Calculated properties

HSE06+SOC run on austinite CaZn(AsO₄)(OH), hole transport finished: Seebeck coefficient S at T = 300 K and doping concentration 1e+18 cm⁻³ = 700 μV K⁻¹, Seebeck coefficient S at T = 300 K and doping concentration 1e+19 cm⁻³ = 502 μV K⁻¹, Seebeck coefficient S at T = 300 K and doping concentration 1e+20 cm⁻³ = 305 μV K⁻¹, Seebeck coefficient S at T = 300 K and doping concentration 1e+21 cm⁻³ = 114 μV K⁻¹
DFT-r2SCAN run on CeAl₄C₄ (cerium aluminum carbide) (space group I4/m) finished: in-plane electron effective mass m*ab = 3.7 m_0, c-axis electron effective mass = 5.2 m_0
DFT-r2SCAN run on SnP₄O₁₂ (space group Pbcn) finished: conduction-band density-of-states effective mass = 0.81 m_0, effective conduction band density of states (300 K) = 1.8e+19 per cm³, CB1–CB2 separation = 0.42 eV, mh = 14 m_0, valence-band density-of-states effective mass = 8.7 m_0, effective density of states in the valence band at 300 K = 6.5e+20 per cm³
r²SCAN+rVV10 with HSE06 band edges run on Cd₅TeS₄ (space group I4̄m2), Te vacancy finished: 0–0 transition energy for hole capture starting from charge state +1 = 0.79 eV
DFT-r2SCAN run on Ag2InGaO4 (space group P-3m1) finished: wavenumber ν̃ of the most intense IR line = 535 cm^-1, intensity of the strongest IR band = 1583 km/mol, total IR intensity = 4259 km/mol, highest polar LO phonon frequency = 668 cm^-1
DFT-r2SCAN run on Mg₂MnNi₃ intermetallic (space group P6₃/mmc) finished: atomic volume = 13.5 Å3/atom
MACE-MPA-0+D3(BJ) (machine-learned potential) run on epsilon-InSe (space group P6̄m2), [112̄0] axis strained uniaxially by +2.4% finished: atomic volume = 30.5 Å3/atom
DFT-r2SCAN run on Ca2Zr7O16 (space group R-3) (remark: without LO-TO splitting) finished: highest-frequency Γ mode without LO–TO splitting = 786 cm^-1
r²SCAN+U run on NiSnTaO6 (space group P42nm) finished: size of the spin moment per nickel atom with spin-orbit interaction included = 1.14 μ_B, net spin moment with SOC = 1.00 μB per formula unit
DFT-HSE06 run on SrCu₂S₂ (strontium copper sulfide) (space group I4₁/amd) finished: calculated smallest valence-to-conduction band separation at the same k-point = 3.07 eV, calculated E_gap with SO coupling = 3.06 eV
r²SCAN+rVV10 run on BaAg₂Sb₂ (barium silver antimonide) (space group P4/nmm) finished: plasma frequency = 4.17 eV, root-mean-square Fermi velocity = 7.30 ×10⁵ m/s, ρλ = 22.5 ×10⁻¹⁶ Ω m², lowest Drude plasma frequency = 1.98 eV, maximum plasma frequency = 4.91 eV, ρλ product along the best axis = 16.7 ×10⁻¹⁶ Ω m²
r²SCAN+rVV10 run on BaBSe₃ (space group P2₁/c) finished: electron effective mass m* = 1.00 m_0
DFT-r2SCAN run on Ba₂BiGa₁₁O₂₀ (barium bismuth gallium oxide) (space group Cm) finished: Pugh's ductility index (B/G) = 1.94, longitudinal sound velocity = 5.34 km/s, transverse acoustic velocity = 2.95 km/s, average elastic wave velocity vm = 3.29 km/s, θ_Debye = 415 K, minimum lattice thermal conductivity = 1.1 W/(m·K)
DFT-r2SCAN run on Cs2NaErF6 (space group Fm-3m) finished: electron Fröhlich parameter αe = 4.20, conduction-band polaron binding energy = 160 meV, m*_pol (electron) = 1.2 m_0, Fröhlich electron-phonon coupling parameter for holes = 18.9, average longitudinal optical (LO) phonon energy = 36 meV
r²SCAN+SOC run on α-Na₂S₂, hole transport (remark: The undoped crystal's own electrons and holes change the coefficient by 10 μV/K or more up to 10¹⁸ per cm³ at 900 K, and the second set's often at heavier doping and lower temperature too. Those values hang on the gap, and on giving electrons and holes the same relaxation time. r2SCAN usually makes a gap too narrow. HSE06 gives these bands a gap of 1.89 eV) finished: Seebeck coefficient S at T = 300 K and doping concentration 1e+18 cm⁻³ = 573 μV K⁻¹, Seebeck coefficient S at T = 300 K and doping concentration 1e+19 cm⁻³ = 378 μV K⁻¹, Seebeck coefficient S at T = 300 K and doping concentration 1e+20 cm⁻³ = 203 μV K⁻¹, Seebeck coefficient S at T = 300 K and doping concentration 1e+21 cm⁻³ = 76 μV K⁻¹
DFT-r2SCAN run on LuAlO₃ perovskite finished: √⟨u²⟩ per Cartesian component for Lu at 298 K = 0.059 angstrom, √⟨u²⟩ per Cartesian component for Al at 298 K = 0.056 angstrom, √⟨u²⟩ per Cartesian component for O at 298 K = 0.065 angstrom